Calculated properties

* CsAgBr2 (Cmcm): DFT-r2SCAN electronic permittivity 3.39, lowest optical vibration 26 cm⁻¹, highest vibration at Γ, with the longitudinal shift 153 cm⁻¹, frequency of Ag in step with its own copies 74 cm⁻¹
* MgBeS2 (I-42d): DFT-r2SCAN electronic permittivity 4.36, lowest optical vibration at Γ 156 cm⁻¹, highest vibration at Γ, with the longitudinal shift 590 cm⁻¹, mean frequency of the polar vibrations 355 cm⁻¹